{"compound": "monoclinic Ir4Al2InSn3", "space_group": "#6", "method": "HISS", "volume of the conventional unit cell [Å³]": 177.5, "number of formula units Z": 1}
{"compound": "trigonal ordered InP0.5As0.5", "space_group": "#156", "method": "r2SCAN+D3(BJ)", "unit cell volume [Å³]": 106.4, "number of atoms in the cell": 4}
{"compound": "rhombohedral Sc2Rh4ZnAl", "space_group": "#166", "method": "HSE", "volume of the unit cell (hexagonal axes) [Å³]": 354.4, "number of formula units Z": 3}
{"compound": "trigonal ordered Na0.5Li0.5NbTe2", "space_group": "#164", "method": "r²SCAN", "unit cell volume (8 atoms) [Å³]": 193.0}
{"compound": "orthorhombic CdZn5Te6", "space_group": "#38", "method": "PBE+D3(BJ)", "cell volume V (Z = 2) [Å³]": 741.6}
{"compound": "tetragonal ScYAl2O6", "space_group": "#121", "method": "GGA-PBEsol", "conventional cell volume (20 atoms) [Å³]": 192.9}
{"compound": "tetragonal TaCoNi2", "space_group": "#123", "method": "SevenNet-l3i5 (machine-learned potential)", "cell volume V (Z = 1) [Å³]": 49.37, "volume per atom [Å³]": 12.34}
{"compound": "trigonal LaTiSbO6", "space_group": "#149", "method": "TM", "cell volume V (Z = 1) [Å³]": 122.8}
{"compound": "orthorhombic KAgS", "space_group": "#63", "method": "HSE", "unit cell volume (Z = 4) [Å³]": 332.9}
{"compound": "tetragonal LiBSe2", "space_group": "#122", "method": "GGA-PBEsol", "conventional cell volume [Å³]": 279.1, "number of formula units Z": 4}
{"compound": "trigonal MgGe2TiTe5", "space_group": "#156", "method": "rev-vdW-DF2", "volume of the conventional unit cell [Å³]": 248.3, "number of atoms in the cell": 9, "volume per atom [Å³]": 27.59}
{"compound": "monoclinic SnSe2", "space_group": "#4", "method": "WC", "volume of the conventional unit cell (12 atoms) [Å³]": 370.6}
{"compound": "monoclinic TiTaMoSi6", "space_group": "#3", "method": "GGA-PBEsol", "unit-cell volume (Z = 1) [Å³]": 124.1}
{"compound": "rhombohedral Y3Mn3Zn2N2", "space_group": "#166", "method": "HSE", "unit cell volume (hexagonal axes) [Å³]": 1064, "number of atoms in the cell": 60, "volume per atom [Å³]": 17.73}
{"compound": "cubic MgPt2Ga", "space_group": "#225", "method": "HSE", "cell volume V (Z = 4) [Å³]": 240.5}
{"compound": "monoclinic Li2CdGeSe2Te2", "space_group": "#5", "method": "GGA-PBEsol", "volume of the conventional unit cell [Å³]": 429.4, "number of atoms in the cell": 16, "volume per atom [Å³]": 26.84}
{"compound": "monoclinic ordered Sn0.75Ge0.25O2", "space_group": "#12", "method": "PET-OMat-S (machine-learned potential)", "cell volume V [Å³]": 284.9, "number of atoms in the cell": 24, "volume per atom [Å³]": 11.87}
{"compound": "monoclinic Cs2CdPbO4", "space_group": "#10", "method": "r²SCAN", "unit cell volume [Å³]": 145.2, "number of formula units Z": 1}
{"compound": "orthorhombic Ba4YZnRuMoO12", "space_group": "#59", "method": "r2SCAN+U+rVV10", "unit cell volume [Å³]": 554.0, "number of formula units Z": 2}
{"compound": "rock salt CdO", "method": "BEEF-vdW", "unit-cell volume [Å³]": 110.2, "number of formula units Z": 4}
{"compound": "Au3Ag2", "space_group": "C2/m", "method": "MACE-MPA-0 (machine-learned potential)", "unit-cell volume [Å³]": 180.0, "number of formula units Z": 2}
{"compound": "tetragonal Nb2VIr", "space_group": "#131", "method": "r²SCAN", "unit cell volume [Å³]": 128.0, "number of formula units Z": 2, "volume per atom [Å³]": 16.00}
{"compound": "rhombohedral Ge9Si", "space_group": "#160", "method": "DFT-LDA", "volume of the conventional unit cell (hexagonal axes) [Å³]": 647.3, "number of formula units Z": 3, "volume per atom [Å³]": 21.58}
{"compound": "AlSiCN", "space_group": "Pmn21", "method": "r²SCAN", "unit cell volume [Å³]": 83.12, "number of atoms in the cell": 8}